Calculated properties

Within SG4, Pb2Zn2S3Te (Amm2, No. 38) (remark: doubtful: the gap is so narrow that the bands may be inverted) is found to have a hole effective mass mh* harmonically averaged over directions of 0.485 m_0. Be2Zn3Se5 (R3m, No. 160) was studied in r²SCAN+D4, where its hole effective mass mh* harmonically averaged over directions equals 0.380 m_0.